DFT results

Formula & Space group & Case & Theory & Result \\
\hline
baddeleyite-type HfO$_{2}$ & - & La substituting for Hf & r2SCAN with HSE06 band edges & E$_{ZPL}$ (electron capture, initial charge 0) 4.90 eV; Franck–Condon shift for electron capture at charge 0 1.24 eV; average phonon energy ⟨ħω⟩ for electron trapping at a defect of charge 0 54 meV; lower limit of the Huang-Rhys parameter for electron capture at q = 0 22.7; classical electron capture barrier for charge state 0 2.71 eV; PL peak position for radiative electron capture by the 0 charge state 3.66 eV \\
Sc2Fe3Si & P63/mmc & - & r2SCAN meta-GGA & plasma frequency 1.05 eV; Fermi velocity v$_{F}$ (rms) 1.91 ×10⁵ m/s; resistivity–mean free path product (ρλ) 90.4 ×10⁻¹⁶ Ω m²; minimum plasma energy ħω_p 0.96 eV; largest principal value of ω$_{p}$ 1.20 eV; figure of merit ρλ along the optimal transport axis 67.9 ×10⁻¹⁶ Ω m² \\
Cd$_{4}$S$_{2}$SeTe & I$\bar{4}$2m, #121 & - & r2SCAN+rVV10 and r2SCAN & highest longitudinal piezoelectric constant e 0.26 C/m²; max. longitudinal piezo coefficient d 6.1 pC/N; maximum piezoelectric strain constant in shear 10.7 pC/N; hydrostatic d coefficient magnitude 0.0 pC/N; effective g$_{33}$ along the optimum direction 67.9 mV m/N; largest squared electromechanical coupling coefficient for thickness vibration 0.9 % \\
Ge$_{2}$Si$_{2}$Te$_{3}$ & R$\bar{3}$m, #166 & - & optB86b-vdW & theoretical energy gap 0.0 eV \\